Simulation summary

When Pd6NiAl (space group P4/mmm) is calculated with PET-OMat-S (machine-learned potential), the conventional cell volume is 116.5 Å³ and the number of formula units Z is 1. We ran r²SCAN+SOC on ZrSn2CuN (space group P4/mmm, tetragonal) and found that its unit cell volume is 93.23 Å³, its number of formula units Z is 1 and its volume per atom is 18.65 Å³. When Ba2CuTeO6 (space group I4/mmm, tetragonal) is calculated with HSEsol, the cell volume V (Z = 2) is 262.7 Å³. We ran LAK on A15 Zr3Au and found that its volume of the conventional unit cell (Z = 2) is 174.9 Å³ and its volume per atom is 21.87 Å³. When PbZnO2 (space group Pnma, orthorhombic) is calculated with HSE06 hybrid DFT, the unit cell volume (16 atoms) is 271.7 Å³. When MnPdCl6 (space group P-31c) is calculated with r²SCAN+U+rVV10, the cell volume V is 373.9 Å³ and the number of formula units Z is 2. When Sr3Zn3Si2Ge (space group R32, rhombohedral) is calculated with PBEsol+D3(BJ), the conventional cell volume (hexagonal axes) is 610.9 Å³ and the number of atoms in the cell is 27. We ran HSE06+D3 on almandine (Fe3Al2Si3O12) (remark: D3 may have made this false) and found that its volume of the conventional unit cell (Z = 8) is 1494 Å³. When Li2AgBiF6 (space group R3) is calculated with r2SCAN meta-GGA, the conventional cell volume (hexagonal axes) is 355.2 Å³, the number of formula units Z is 3 and the volume per atom is 11.84 Å³. When Ba3Bi2S7 (space group I4/mmm) is calculated with DFT (PBEsol), the unit cell volume is 680.3 Å³ and the number of formula units Z is 2. When PtPd3Ge4 (space group Pm, monoclinic) is calculated with PET-MAD-S 1.6 (machine-learned potential), the cell volume V is 130.1 Å³, the number of formula units Z is 1 and the volume per atom is 16.26 Å³. When Ta(CN2)N (space group C2/m, monoclinic) is calculated with r²SCAN+rVV10, the conventional cell volume is 296.4 Å³, the number of atoms in the cell is 20 and the volume per atom is 14.82 Å³.